First-principles data

| Formula | Space group | Theory | Specific heat capacity at 300 K [kJ/(kg K)] | Electronic part of the specific heat [J/(mol K)] |
|---|---|---|---|---|
| orthorhombic PdBa | Cmcm | DFT-r2SCAN | 0.207 | 0.2 |
| cubic Pt3Co | Pm-3m | DFT-r2SCAN | 0.156 | 2.4 |
| AlB2-type hafnium diboride (HfB2) | - | DFT-r2SCAN | 0.245 | 0.3 |
| orthorhombic IrRu3O8 | Immm | DFT-r2SCAN | 0.347 | 4 |
| MnP-type palladium monogermanide (PdGe) | - | DFT-r2SCAN | 0.274 | 0.4 |
| rhombohedral Zn7Ta6 | R-3m | DFT-r2SCAN | 0.205 | 4 |
| orthorhombic PdMg2La | Cmcm | DFT-r2SCAN | 0.335 | 1.6 |
| orthorhombic Sc3S | Cmcm | DFT-r2SCAN | 0.573 | 2.0 |